DFT results

r2SCAN+rVV10 run on Zr3Hf [P6_3/mmc, no. 194] finished: net moment m per formula unit = 0.00 Bohr magnetons
DFT (PBEsol) run on Bi3Ru2Co4Mn3 [Imm2, no. 44] (remark: another spin order may be lower) finished: net magnetic moment = 16.00 μB per formula unit
r2SCAN meta-GGA run on LaAgNb4O12 [P2/c] finished: total moment μ_tot = 0.00 μB per formula unit
r2SCAN meta-GGA run on Mn4AlSnBi3 [Cm] finished: net magnetic moment = 14.8 μB/formula unit
r2SCAN+rVV10 run on AlOBr (aluminum oxide bromide) [Iba2, no. 45] finished: magnetic moment = 0.00 μB per formula unit
HSE06 hybrid DFT run on BeCd2MgS4 [Pmn2_1, no. 31] finished: total magnetic moment per formula unit = 0.00 μB
PBE0 run on BiLu2O3Cl3 [P2_1/m, no. 11] finished: net moment per formula unit = 0.00 μB
HSE06 hybrid DFT run on La4N2Te3 [Pnnm] finished: total magnetic moment = 0.00 μB/formula unit
r2SCAN meta-GGA run on Ru2SrPbO6 [Imm2, no. 44] (remark: another spin order may be lower) finished: total spin moment = 4.00 μB per formula unit
r2SCAN+rVV10 run on SnRuCa [P4/nmm, no. 129] finished: net moment per formula unit = 0.00 μB
r2SCAN meta-GGA run on MoMnSc2O6 [R3, no. 146] (remark: another spin order may be lower) finished: total magnetic moment = 7.0 μB/formula unit
r2SCAN+rVV10 run on NiCr2In3O6 [C2/m, no. 12] (remark: not the ground state) finished: magnetic moment = 7.07 μB/formula unit
r2SCAN meta-GGA run on MnSe [P63mc] finished: total magnetic moment = 0.00 μB per formula unit
r2SCAN+U run on KCoCl3 [Pm-3m] finished: magnetic moment = 0.00 μB/formula unit
r2SCAN meta-GGA run on RuSbAs [P2_1/c, no. 14] finished: net moment per formula unit = 0.00 μB
PBE0 run on Nb2Mg3O8 [Cmce, no. 64] finished: magnetic moment = 0.00 μB per formula unit
revPBE run on cubic potassium hexafluorochromate(IV) finished: total spin moment = 2.00 μB/formula unit
r2SCAN meta-GGA run on ZnAgCs2F6 [P4_2/mnm, no. 136] (remark: the magnetic order is undecided) finished: net moment = 0.00 μB/formula unit
r2SCAN meta-GGA run on Sn5In2V3 [Amm2, no. 38] finished: magnetic moment = 0.05 μB/formula unit
DFT (PBE) run on NaFe4Sb12 [Im-3] finished: total magnetic moment = 2.99 μB/formula unit
HSE06 hybrid DFT run on CdCs6Ge8 [Fmm2, no. 42] finished: total moment μ_tot = 0.00 μB per formula unit
r2SCAN+rVV10 run on MoRe2Se4 [P1] finished: magnetic moment = 0.00 μB/formula unit
r2SCAN meta-GGA run on Y3BaH6 [P4mm, no. 99] finished: total spin moment = 0.00 μB per formula unit
r2SCAN meta-GGA run on Ge4WO11 [P-1, no. 2] finished: total moment μ_tot = 0.00 μB per formula unit